{"formula": "cubic Ti4Ge3", "sg": "I-43d, #220", "xc": "r²SCAN, harmonic, at constant volume", "harmonic heat capacity at 298 K by r2SCAN [J/(mol K)]": 160.3}